formula, symmetry, case, method, remark, result
In2Ga2PSb3, P3m1, "(11-20) surface, 4.3 Å film", r²SCAN, -, CBM depth below vacuum 3.7 eV
Ti2Fe3Al, P4/mmm, -, r²SCAN, -, optical absorption per unit volume of a small spherical particle in water between 400 and 700 nm 7.4 μm²/μm³; optical absorption per unit volume of a small spherical particle in water between 700 and 1350 nm 2.7 μm²/μm³
tetragonal La3Co2C2N3, #139, -, r²SCAN, -, La 5d projected DOS at the Fermi level (states/eV per La atom) 0.26; La 4f projected DOS at the Fermi level (states/eV per La atom) 0.044; Co 3d projected DOS at the Fermi level (states/eV per Co atom) 0.56; C 2p projected DOS at the Fermi level (states/eV per C atom) 0.13; N 2p projected DOS at the Fermi level (states/eV per N atom) 0.062
orthorhombic ZnIr5NiLi3(100) slab, #38, spin-unpolarized, r²SCAN, -, surface energy 1.6 J m-2
monoclinic AgP3O8, #12, -, r2SCAN shifted to the HSE06 gap, -, n∞ 1.67; ε∞ 2.77; refractive index at 589 nm 1.68; static electronic birefringence 0.042; Δn(589 nm) 0.044; νd 72
tetragonal Mn3Nb2Sc, #123, under an applied pressure of 4 GPa, HSE, "doubtful: the cells may be in different spin or electronic states, so their differences needn't come from the stated change", V/N 18 Å^3/atom
RuGa2, Fddd, -, r²SCAN, -, maximum polar LO phonon wavenumber 301 cm^-1
orthorhombic Sr3BaSi2, #26, -, r²SCAN, -, effective mass of electrons 0.23 m0
orthorhombic Rh5Ge2Bi, #55, -, r2SCAN+rVV10, -, V/N 16 Å^3/atom
La3BiO4Se3, Amm2, holes, HSE06+SOC, -, Seebeck coefficient at room temperature and a carrier concentration of 1e+18 cm⁻³ 646 uV/K; Seebeck coefficient at room temperature and a carrier concentration of 1e+19 cm⁻³ 449 uV/K; Seebeck coefficient at room temperature and a carrier concentration of 1e+20 cm⁻³ 263 uV/K; Seebeck coefficient at room temperature and a carrier concentration of 1e+21 cm⁻³ 95 uV/K
Y5AsSe4, Immm, -, r²SCAN, -, Re εr at 633 nm wavelength -2.5; imaginary part of the dielectric constant at a wavelength of 633 nm 1.6
NaSc3Cl8, R-3m, -, r2SCAN+rVV10, -, mean Bader atomic volume of sodium 8.1 Å^3; mean Bader atomic volume of scandium 10.9 Å^3; mean Bader atomic volume of chlorine 30.1 Å^3